| formula | symmetry | functional | result |
|---|---|---|---|
| Pb2NiO3F | P4/nmm, No. 129 | PET-OMat-S (machine-learned potential) | cell volume V 201.4 Å³; number of formula units Z 2 |
| LiBeN | Pnma | DFT (PBE) | unit cell volume 80.64 Å³; number of atoms in the cell 12; volume per atom 6.720 Å³ |
| LaV2Al20 | Fd-3m, No. 227 | vdW-DF3-opt2 | unit-cell volume (184 atoms) 3076 Å³ |
| TbCr2Si2 | I4/mmm, No. 139 | r2SCAN meta-GGA | unit-cell volume (10 atoms) 170.0 Å³ |
| Li2Cr3TeO8 | R-3m, No. 166 | PET-OMat-S (machine-learned potential) | unit cell volume (hexagonal axes) 477.9 Å³; number of formula units Z 3 |
| CsRbIrCl4Br2 | I-4m2, No. 119 | PET-OMat-S (machine-learned potential) | unit cell volume 584.5 Å³; number of atoms in the cell 18; volume per atom 32.47 Å³ |
| CaCu2S2 | Pnma, No. 62 | r2SCAN meta-GGA | unit-cell volume (20 atoms) 339.2 Å³ |
| Li4Sr3P4 | Immm, No. 71 | r2SCAN meta-GGA | cell volume V 439.1 Å³; number of formula units Z 2 |